Computed values

formula; symmetry; method; m_orb(V) for M ∥ c [Bohr magnetons]; vanadium orbital moment m_orb for S ∥ a [Bohr magnetons]
hexagonal BaVSe3; P63/mmc; r2SCAN with spin–orbit coupling; -0.040; -0.019